Task: estimate the r2SCAN with HSE06 band edges result for a fluorine self-interstitial (F_i) in BaZnF4 (space group #36).
Answer: number of unpaired spins in charge state 0 1 and number of unpaired spins in charge state -1 0.00

Task: estimate the r2SCAN result for CrMnP (space group #189).
Answer: formation energy from the elements -0.47 eV per atom

Q: What does HSE06 give for a missing hydrogen atom (v_H) in C4H6N7NaO2 (space group #14) (at (0.49, 0.59, 0.25) on a 4e lattice site)?
A: The (+1/0) level relative to the valence band maximum is 2.90 eV, the (+1/0) level's depth below the conduction band minimum is 2.13 eV, the (0/-1) level relative to the valence band maximum is 4.37 eV and the (0/-1) level's depth below the conduction band minimum is 0.66 eV.

Q: What does dielectric-dependent PBE0 give for Ga2AsP covered by a-TaO1.82N0.45 (remark: a learned potential made the glass; this method failed its lab check)?
A: The computed E_g,ins is 4.175 eV.

Task: estimate the r2SCAN+rVV10 result for TaN(11-20) (P-62m)/Ti2C(110) (Fd-3m), coincidence cell 3.
Answer: shortest interatomic distance across the interface 1.87 angstrom

Task: estimate the PBEsol result for L12 NbRu3 (space group Pm-3m) (-2.4% uniaxial strain along [110]) (remark: doubtful).
Answer: strain energy 9.672 meV/atom

Q: What does r2SCAN+U give for V2WO8 (space group #59)?
A: The formation energy from the elements is -2.23 eV per atom.

Q: What does r2SCAN give for ZrAuGe (space group #62)?
A: The mean ε2 over 800–2500 nm (interband only, no Drude term) is 27.

Task: estimate the r2SCAN result for BaScF5 (space group #71).
Answer: bulk elastic modulus 59 GPa

Task: estimate the r2SCAN+rVV10 result for ScIrCl6 (space group #5).
Answer: average electron effective mass 4.30 mₑ

Task: estimate the r2SCAN result for ordered Ba0.5Sr0.5Ga (space group #38).
Answer: ρ × λ (worst axis) 48.7 ×10⁻¹⁶ Ω m² and current spin polarization -27 %

Task: estimate the r2SCAN result for Au5Zn4Sn (space group P4/mmm).
Answer: formation energy from the elements -0.15 eV per atom

Q: What does r2SCAN+rVV10 give for P21/c Ag2SiS3(001) on P213 RuSi(100)?
A: The work of separation (WoS) is 1.69 J/m², the shortest interatomic distance across the interface is 2.38 angstrom and the potential step due to the interface dipole is 0.263 eV.

Task: estimate the HSE06 with spin–orbit coupling result for electrons as charge carriers in hexagonal La2O2S.
Answer: Seebeck coefficient at 300 K and a carrier concentration of 1e+18 cm⁻³ -531 μV K⁻¹, Seebeck coefficient at 300 K and a carrier concentration of 1e+19 cm⁻³ -335 μV K⁻¹, Seebeck coefficient at 300 K and a carrier concentration of 1e+20 cm⁻³ -157 μV K⁻¹ and Seebeck coefficient at 300 K and a carrier concentration of 1e+21 cm⁻³ -73 μV K⁻¹

Q: What does HSE06 with spin–orbit coupling give for holes in ordered SnSe0.5S1.5 (space group #6)?
A: The Seebeck coefficient at 300 K and a carrier concentration of 1e+18 cm⁻³ is 556 μV K⁻¹, the Seebeck coefficient at 300 K and a carrier concentration of 1e+19 cm⁻³ is 359 μV K⁻¹, the Seebeck coefficient at 300 K and a carrier concentration of 1e+20 cm⁻³ is 172 μV K⁻¹ and the Seebeck coefficient at 300 K and a carrier concentration of 1e+21 cm⁻³ is 41 μV K⁻¹.

Task: estimate the r2SCAN+rVV10 result for BiCuP2Se6 (space group #148).
Answer: magnetic moment 0.00 μB/atom